r2SCAN run on Ru3Sr2O10 in P-1 finished: largest atomic moment = 1.45 μB, magnetisation = 0.00 T
HSE06+SOC run on ZrAg2BaS4 in I222, p-type transport finished: Seebeck coefficient at 300 K (doping 1e+18 per cm³) = 378 μV/K, Seebeck coefficient at 300 K (doping 1e+19 per cm³) = 190 μV/K, Seebeck coefficient at 300 K (doping 1e+20 per cm³) = 58 μV/K